| Compound | Symmetry | Method | Calculated band gap [eV] |
|---|---|---|---|
| Sc6S2Se2Te5 | C2/m | HSE06+D3 | 1.24 |